DFT results

compound & space group & method & softest optical mode frequency at q = 0 (negative if unstable) [cm^-1] \\
\hline
Ag$_2$Te & P6$_3$/mmc, no. 194 & PET-OMat-S (machine-learned potential) & 26.74 \\